SbSc3Te2 (space group R-3m) by r2SCAN+rVV10, quasi-harmonic to first order → mean linear thermal expansion at 300 K by r2SCAN 11.7 10⁻⁶/K, mean linear thermal expansion from 300 to 1000 K by r2SCAN 12.4 10⁻⁶/K, mean Grüneisen parameter at 300 K by r2SCAN 1.54, thermal pressure coefficient at 300 K by r2SCAN 2.43 MPa/K